Simulation summary

[DFT-PBE] SiSn (space group P-3m1): conventional cell volume = 111.7 Å³, number of atoms in the cell = 4